Simulation summary

r²SCAN predicts that the O 1s XPS peak of alpha-PbO [P4/nmm, No. 129] (reference: IrO2, in space group 136) has a core-level binding energy referenced to the VBM of 528.33 eV, a core-level ΔE$_{b}$ of -1.67 eV, an initial-state CLS of -2.26 eV and a screening correction to the initial-state core-level shift of 0.59 eV.
r2SCAN+U gives the Mo 3d5/2 XPS peak of wolframite-type NiMoO$_{4}$ a core-level binding energy referenced to the VBM of 230.61 eV.